First-principles data

monoclinic Sc$_{3}$GaAl$_{4}$N$_{8}$ (Cm), ε$_{biax}$ = +2% in the (010) plane, all other strains zero | MACE-MPA-0+D3(BJ) (machine-learned potential) | E(ε) − E(0) 10.41 meV per atom | mean in-plane stress (negative in compression) 6.755 GPa
rhombohedral ordered Ga$_{0.5}$Al$_{0.5}$N (R3m), ε$_{biax}$ = +2% in the (0001) plane | PET-OMat-S (machine-learned potential) | E(ε) − E(0) 11.79 meV per atom | mean in-plane stress (negative in compression) 8.158 GPa
monoclinic K$_{2}$Cd$_{2}$OSe$_{2}$ (C2/m), ε$_{biax}$ = -3% in the (010) plane | DFT-r2SCAN | E(ε) − E(0) 8.177 meV per atom | mean in-plane stress (negative in compression) -1.773 GPa
MgCN2 (R-3m), +2% uniaxial strain along [0001] | PET-MAD-S 1.6 (machine-learned potential) | E(ε) − E(0) 4.393 meV per atom | tension-positive uniaxial stress 6.596 GPa
monoclinic Ag$_{3}$Cl$_{5}$ (C2/m), uniaxial [010] strain of +2% | PET-OMat-S (machine-learned potential) | E(ε) − E(0) 0.207 meV per atom | tension-positive uniaxial stress 0.130 GPa
orthorhombic Fr$_{2}$CuAgTiS$_{4}$ (C222), uniaxial [010] strain of -1% | SCAN+rVV10 | E(ε) − E(0) 0.357 meV per atom | tension-positive uniaxial stress -0.398 GPa
cubic Pt$_{7}$Ge (Fm$\bar{3}$m), uniaxial [110] strain of +1% | GFN1-xTB (tight binding) | E(ε) − E(0) -0.439 meV per atom | tension-positive uniaxial stress -0.383 GPa
cubic TaCo$_{2}$Al (Fm$\bar{3}$m), ε$_{biax}$ = -2% in the (110) plane | EAM (force field) | E(ε) − E(0) 7.300 meV per atom | mean in-plane stress (negative in compression) -4.553 GPa
orthorhombic SrSnO$_{3}$ (strontium stannate) (Imma), shear strain of +4.5% between the [001] and [100] directions | DFT (LDA) | E(ε) − E(0) 3.297 meV per atom | shear stress component 1.992 GPa
monoclinic WAlO$_{4}$ (C2/m), shear strain of +3% between the [100] and [010] directions | DFT-PBEsol | E(ε) − E(0) 4.047 meV per atom | shear stress component 4.359 GPa
CaF2-type cobalt disilicide, ε$_{biax}$ = +1% in the (110) plane | GFN1-xTB (tight binding) | E(ε) − E(0) 1.742 meV per atom | mean in-plane stress (negative in compression) 1.855 GPa
hexagonal gallium(III) phosphide, ε$_{biax}$ = -0.75% in the (11$\bar{2}$0) plane | DFT-r2SCAN | E(ε) − E(0) 1.521 meV per atom | mean in-plane stress (negative in compression) -1.474 GPa